Calculated properties

crystal; functional; result
bilayer with SnO on top of MoSeTe; HSE06 with r2SCAN's spin-orbit shift; "theoretical energy gap of MoSeTe 1.59 eV; theoretical energy gap of SnO 3.96 eV"
AlOCl on WSTe; HSE06 with r2SCAN's spin-orbit shift; "theoretical energy gap of WSTe 1.65 eV; theoretical energy gap of AlOCl 7.51 eV"